DFT results

r2SCAN+rVV10 gives tetragonal MnS2 (space group P4_2/nmc) a shear modulus μ of 7 GPa and a Young's modulus of 20 GPa.